Task: estimate the DFT (r2SCAN) result for ordered AgTe0.5Se1.5 [Immm].
Answer: band center ε_4p − E_F of occupied Se states -3.19 eV

Task: estimate the r2SCAN+rVV10 result for La6Ge2TeSe3 [C2/m].
Answer: band center ε_4p − E_F of occupied Se states -4.03 eV